Calculated properties

- double perovskite AlSr<sub>2</sub>SbO<sub>6</sub>: HSE unit-cell volume (40 atoms) 467.2 Å³
- Nb<sub>14</sub>TaZr (space group Cmmm, no. 65): r²SCAN unit-cell volume 585.0 Å³, number of formula units Z 2
- Sc<sub>2</sub>Te<sub>2</sub>ClBr (space group Cm, no. 8): r2SCAN+rVV10+SOC unit-cell volume 401.5 Å³, number of atoms in the cell 12
- Al<sub>4</sub>V<sub>4</sub>Nb<sub>3</sub>Ta (space group Pmm2, no. 25): GGA-PBEsol unit-cell volume 182.5 Å³, number of atoms in the cell 12
- Ti<sub>6</sub>BSb<sub>2</sub> (space group P-62m, no. 189): LDA unit-cell volume 142.7 Å³, number of atoms in the cell 9
- MoCo (space group Pm-3m, no. 221): PET-OMat-S (machine-learned potential) unit-cell volume (2 atoms) 26.91 Å³, volume per atom 13.46 Å³
- BiSbTeSe<sub>2</sub> (space group R3m, no. 160): revPBE (remark: it relaxed far from the starting structure) unit-cell volume (hexagonal axes) 604.9 Å³, number of atoms in the cell 15
- Ga<sub>3</sub>Pt<sub>4</sub>Dy<sub>2</sub> (space group Cmce, no. 64): r²SCAN unit-cell volume 637.9 Å³, number of atoms in the cell 36
- Ni<sub>3</sub>FeMn<sub>2</sub> (space group Pmmm, no. 47): PET-OMat-S (machine-learned potential) unit-cell volume (Z = 1) 71.34 Å³, volume per atom 11.89 Å³
- Y2HgF7 (space group P-1): GGA-PBE unit-cell volume 302.6 Å³, number of formula units Z 2, volume per atom 15.13 Å³
- AuBa (space group R-3m, no. 166): GGA-PBEsol unit-cell volume (hexagonal axes) 468.9 Å³, number of formula units Z 6
- CeMgF6 (space group R-3): r2SCAN+U unit-cell volume (hexagonal axes, 24 atoms) 378.2 Å³
- Sr2BiI (space group P4/mmm): TM unit-cell volume (4 atoms) 153.7 Å³
- CaFCl (space group P6<sub>3</sub>/mmc, no. 194): GGA-PBE unit-cell volume 112.3 Å³, number of atoms in the cell 6, volume per atom 18.72 Å³
- CdNa<sub>2</sub>I<sub>4</sub> (space group Cmmm, no. 65): GGA-PBEsol unit-cell volume (Z = 2) 503.6 Å³
- SnZnMgO<sub>4</sub> (space group P4<sub>3</sub>22, no. 95): r²SCAN unit-cell volume 320.6 Å³, number of atoms in the cell 28, volume per atom 11.45 Å³
- ZnBaO<sub>2</sub> (space group Cmcm, no. 63): r²SCAN unit-cell volume 248.5 Å³, number of formula units Z 4
- Mg5V3O8 (space group P2): r2SCAN+U unit-cell volume (Z = 1) 153.4 Å³, volume per atom 9.590 Å³
- SnSi<sub>3</sub> (space group Fmm2, no. 42): PET-OMAD-S (machine-learned potential) unit-cell volume 391.8 Å³, number of formula units Z 4
- Zn<sub>2</sub>SrK<sub>2</sub>Se<sub>2</sub>S<sub>2</sub> (space group Cm, no. 8): HSE unit-cell volume (Z = 2) 496.1 Å³, volume per atom 27.56 Å³
- HgPbS<sub>2</sub> (space group R3m, no. 160): GGA-PBE unit-cell volume (hexagonal axes, 12 atoms) 376.9 Å³, volume per atom 31.40 Å³
- Ge<sub>3</sub>C (space group R3m, no. 160): GFN1-xTB (tight binding) unit-cell volume (hexagonal axes) 223.3 Å³, number of formula units Z 3
- ZrSi3N4 (space group R-3m): GGA-PBE unit-cell volume (hexagonal axes) 228.6 Å³, number of atoms in the cell 24
- Cd2Ti3O8 (space group R-3m): r²SCAN unit-cell volume (hexagonal axes, Z = 3) 499.5 Å³
- Al<sub>3</sub>Pt<sub>2</sub>W<sub>2</sub>Ti (space group P4mm, no. 99): HSE unit-cell volume (8 atoms) 121.1 Å³
- CoBa<sub>2</sub>N<sub>2</sub> (space group I4/mmm, no. 139): r²SCAN unit-cell volume 220.1 Å³, number of atoms in the cell 10
- Mg2SnGeO6 (space group R3): GGA-PBEsol unit-cell volume (hexagonal axes, 30 atoms) 311.2 Å³, volume per atom 10.37 Å³
- Ga2Al3As4Sb (space group R3m): GGA-PBEsol unit-cell volume (hexagonal axes) 721.7 Å³, number of atoms in the cell 30
- AlY<sub>2</sub>C (space group R-3m, no. 166): r2SCAN+SOC unit-cell volume (hexagonal axes) 262.9 Å³, number of formula units Z 3
- Cr2Co (space group Fd-3m): MEAM (force field) unit-cell volume (24 atoms) 308.9 Å³, volume per atom 12.87 Å³
- GaHg<sub>2</sub>MgCuTe<sub>5</sub> (space group C222<sub>1</sub>, no. 20): r2SCAN+rVV10 unit-cell volume 1248 Å³, number of atoms in the cell 40, volume per atom 31.19 Å³
- GaBaSi (space group P-6m2, no. 187): PET-OMat-S (machine-learned potential) unit-cell volume (3 atoms) 81.99 Å³